CsRb₃Na₂I₆ [C2/m] was studied in r²SCAN+rVV10, where its ⟨V_Bader⟩(Cs) equals 38.9 Å³, its ⟨V_Bader⟩(Rb) equals 30.7 Å³, its ⟨V_Bader⟩(Na) equals 11.5 Å³ and its ⟨V_Bader⟩(I) equals 62.4 Å³.
PrSF [P4/nmm] was studied in DFT (r2SCAN), where its ⟨V_Bader⟩(Pr) equals 17.5 Å³, its ⟨V_Bader⟩(S) equals 25.9 Å³ and its ⟨V_Bader⟩(F) equals 12.0 Å³.